Calculations on La3Rh2(CN)2N [I4/mmm, tetragonal] with r²SCAN yield a shear modulus of 75.4 GPa, a Young's modulus of 197 GPa, a Poisson ratio of 0.31, a density of 7.85 g/cm³, a hydrostatic bulk modulus of 168 GPa and a universal anisotropy index of 1.2. Calculations on the Ni-Rh-Cu-Ga compound NiRh4CuGa2 [P4/mmm, tetragonal] with r²SCAN + spin-orbit coupling yield an orbital moments (spins along c, Ni) of 0.078 μB, an orbital moments (spins along c, Cu) of -0.003 μB, an orbital moments (spins along a, Ni) of 0.083 μB and an orbital moments (spins along a, Cu) of 0.001 μB. Calculations on the Sn3Te2S (001) surface [Immm, orthorhombic] (Te termination above Sn) with r²SCAN+rVV10 yield a work function of 4.24 eV. Calculations on Mn3Cr2Si3O12 garnet with r²SCAN+U yield an electron effective mass of 12.00 m_e.